DFT results

1. ZnSn0.375Si0.625As2 in I-42d, chemically disordered alloy: r2SCAN+rVV10 volume per atom 22.6 Å^3/atom
2. ScInS2 in R-3m: PET-MAD-S 1.6+D3(BJ) (machine-learned potential) volume per atom 22.4 Å^3/atom
3. Sc2Hf4Sn3N3 in C2/c: r²SCAN volume per atom 16.7 Å^3/atom
4. ScTi2Zn3 in P4/mmm: r²SCAN volume per atom 16.4 Å^3/atom